Simulation summary

compound, symmetry, system, method, total EPC strength λ, conduction-electron mean free path at 300 K [nm]
Nb2Ti2CN, Pm, -, r2SCAN meta-GGA, 0.485, 3.520
TiRh, Cmcm, at the lattice parameters of VRh, DFT (PBEsol), 0.589, 4.431